Computed values

Calculations on Ba2CrMoO6 [Fm-3m] with r²SCAN yield a crystallographic density Dx of 6.75 g/cm3, a formation energy with respect to competing phases of 12 meV atom⁻¹, an E_coh of 5.76 eV/atom and a N(EF) of 0.23 per eV per atom.
With r²SCAN, we obtain for AgZnGaSe3 [Cm] a crystallographic density Dx of 5.49 g/cm3, a formation energy with respect to competing phases of 21 meV atom⁻¹ and an E_coh of 3.08 eV/atom.
With r²SCAN+rVV10, we obtain for Ag3NbSe4 [P-43m] a crystallographic density Dx of 5.29 g/cm3, a formation energy with respect to competing phases of 23 meV atom⁻¹ and an E_coh of 3.82 eV/atom.
Calculations on Au3Cu7 [C2/m] with r²SCAN yield a crystallographic density Dx of 12.87 g/cm3, an average nearest-neighbor distance of 2.611 angstrom, an a of 13.63 angstrom, a cell parameter along the b axis of 3.763 angstrom, a lattice constant c of 5.334 angstrom and an interaxial angle β in the conventional cell of 102.2 degrees.
With r²SCAN, we obtain for CoPt3Sn4 [Cmce] a crystallographic density Dx of 11.90 g/cm3, a formation energy with respect to competing phases of 58 meV atom⁻¹, an E_coh of 4.76 eV/atom and a N(EF) of 0.44 per eV per atom.
Calculations on Ti2TaC [P63/mmc] with r²SCAN yield a crystallographic density Dx of 8.39 g/cm3, a formation energy with respect to competing phases of 97 meV atom⁻¹, an E_coh of 6.70 eV/atom and a N(EF) of 0.88 per eV per atom.
Calculations on amorphous Hf0.5Al0.3Ta0.2Ox with r²SCAN+rVV10 (remark: a learned potential made the glass) yield a dens. of 7.598 g/cm3, a Young's modulus of elasticity of 136.202 GPa, a ⟨CN_cation⟩ of 5.755, an average bond length of 2.008 angstrom and an energy of formation from the elements of -3.433 eV/atom.
With PBEsol, we obtain for InNbH5 [Imma] a crystallographic density Dx of 5.324 g/cm3, an average nearest-neighbor distance of 1.606 angstrom, an a of 5.674 angstrom, a cell parameter along the b axis of 5.800 angstrom, a lattice constant c of 8.065 angstrom and a mean first-shell distance ⟨R⟩ for the H site of 1.422 angstrom.
With HSE06, we obtain for Fr2NiF6 [Fm-3m] (+0.75% (001) biaxial strain) a crystallographic density Dx of 5.246 g/cm3, an average nearest-neighbor distance of 2.116 angstrom, a minimum first-shell distance around F of 1.779 angstrom and a maximum first-shell F–neighbour separation r_max of 1.779 angstrom.
With r²SCAN, we obtain for In3PAsN [Imm2] a crystallographic density Dx of 5.666 g/cm3, an average nearest-neighbor distance of 2.407 angstrom, an a of 4.024 angstrom, a cell parameter along the b axis of 4.027 angstrom, a lattice constant c of 16.79 angstrom and a ⟨d⟩ from the N site to its 4 NNs of 2.270 angstrom.
With r²SCAN+rVV10, we obtain for CaAgInSe3 [Cm] a crystallographic density Dx of 4.62 g/cm3, a formation energy with respect to competing phases of 148 meV atom⁻¹ and an E_coh of 3.65 eV/atom.
Calculations on SiSe3 [C2/m] with r²SCAN+rVV10 yield a crystallographic density Dx of 3.82 g/cm3, a formation energy with respect to competing phases of 71 meV atom⁻¹ and an E_coh of 3.54 eV/atom.
Calculations on Ag(C8H6ON4S)(PF6) [Cm] with r²SCAN+rVV10 yield a crystallographic density Dx of 2.59 g/cm3.
Calculations on KTlO [C2/m] with optB86b-vdW yield a crystallographic density Dx of 6.20 g/cm3 and a formation energy with respect to competing phases of -81 meV atom⁻¹.
With HSE06, we obtain for Na10CaIn8TiS20 [P2/m] a crystallographic density Dx of 3.70 g/cm3.
With r²SCAN, we obtain for amorphous Ni–Nb (62 at.% Ni and 38 at.% Nb) (remark: a learned potential made the glass) a dens. of 8.901 g/cm3, an average CN of 12.21, an average bond length of 2.668 angstrom and an energy of formation from the elements of -0.109 eV/atom.
Calculations on AsNi2GaO6 [R3] with r²SCAN yield a crystallographic density Dx of 6.239 g/cm3, an average nearest-neighbor distance of 1.892 angstrom, an a of 4.987 angstrom, a lattice constant c of 13.27 angstrom and a ⟨d⟩ from the As site to its 6 NNs of 1.865 angstrom.
With a learned potential, we obtain for amorphous Ge–Sb–Te–Se (36 at.% Ge, 18 at.% Sb, 20.7 at.% Te and 25.3 at.% Se) a dens. of 5.218 g/cm3, an atomic number density ρ0 of 33.266 atoms/nm³ and a mean coordination number (MCN) of 3.067.
With r²SCAN, we obtain for PrPdGa2 [Cmcm] a crystallographic density Dx of 8.14 g/cm3, a formation energy with respect to competing phases of 45 meV atom⁻¹ and a N(EF) of 0.55 per eV per atom.
With rev-vdW-DF2, we obtain for Ba3GaN [Imma] (nonmagnetic calculation) a crystallographic density Dx of 5.11 g/cm3 and a N(EF) of 1.274 per eV per atom.
Calculations on double perovskite Ca2NiWO6 with r²SCAN+U yield a crystallographic density Dx of 6.05 g/cm3 and a formation energy with respect to competing phases of -3 meV atom⁻¹.
Calculations on Ta2NbRe [Fm-3m] with r²SCAN yield a crystallographic density Dx of 15.77 g/cm3, a formation energy with respect to competing phases of 26 meV atom⁻¹, an E_coh of 7.75 eV/atom and a N(EF) of 0.76 per eV per atom.
With r²SCAN, we obtain for Na2ZrCl6 [I4/m] a crystallographic density Dx of 2.344 g/cm3, an average nearest-neighbor distance of 2.545 angstrom, an a of 7.550 angstrom, a lattice constant c of 8.699 angstrom and a mean Na–neighbor distance (8 nearest neighbors) of 3.298 angstrom. As measured, Na2ZrCl6 (P-3m1) has a density of 2.43 g/cm³ (298 K).
Calculations on RaMn2Sb2 [I4/mmm] with r²SCAN yield a crystallographic density Dx of 6.57 g/cm3, a formation energy with respect to competing phases of -125 meV atom⁻¹ and an E_coh of 3.32 eV/atom.
With r²SCAN+rVV10, we obtain for BaTlBi [P3m1] a crystallographic density Dx of 8.14 g/cm3, a formation energy with respect to competing phases of -14 meV atom⁻¹ and an E_coh of 3.13 eV/atom.
With r²SCAN+rVV10, we obtain for amorphous Ge–Te–Se (15 at.% Ge, 10 at.% Te and 75 at.% Se) (remark: a learned potential made the glass) a mass density ρm of 4.40 g/cm3.
Calculations on amorphous Ge–As–Te–Se (30 at.% Ge, 12 at.% As, 33.6 at.% Te and 24.4 at.% Se) with a learned potential yield a dens. of 4.826 g/cm3, an atomic number density ρ0 of 31.269 atoms/nm³ and a mean coordination number (MCN) of 2.771.
With r²SCAN+rVV10, we obtain for amorphous Si-Al-Zr-O-N (cation ratio Si:Al:Zr = 59:32:9, N/(N+O) = 0.32) (remark: a learned potential made the glass) a dens. of 3.043 g/cm3, a Young's modulus of elasticity of 132.438 GPa, a ⟨CN_cation⟩ of 4.220, an average bond length of 1.779 angstrom and an energy of formation from the elements of -2.414 eV/atom.
Calculations on SrNb2O5 [P2/m] with r²SCAN+rVV10 yield a crystallographic density Dx of 5.59 g/cm3, a formation energy with respect to competing phases of 17 meV atom⁻¹, an E_coh of 6.77 eV/atom and a N(EF) of 0.17 per eV per atom.
Calculations on Nb10C7 [C2/m] with r²SCAN yield a crystallographic density Dx of 7.60 g/cm3, a formation energy with respect to competing phases of 48 meV atom⁻¹, an E_coh of 7.53 eV/atom and a N(EF) of 0.34 per eV per atom.
With r²SCAN, we obtain for Li2O2 [P-62m] a crystallographic density Dx of 2.36 g/cm3, a formation energy with respect to competing phases of 14 meV atom⁻¹ and an E_coh of 3.71 eV/atom. As measured, Li2O2 (P63/mmc) has a density of 2.26 g/cm³.
With r²SCAN+rVV10, we obtain for amorphous Sb32Te50Se18 (remark: a learned potential made the glass) a mass density ρm of 5.70 g/cm3.